Simulation summary

Compound  Functional  Remark  Valence band offset ΔE_v (positive if lower in InGaP2) [eV]  Conduction band offset ΔE_c (positive if lower in InGaP2) [eV]
P-4m2 InGaAs2(112) [zincblende (110)] on P-4m2 InGaP2(112) [zincblende (110)], fit 2  r2SCAN+rVV10 with HSE06 band edges  not checked against measurements  0.51  -0.71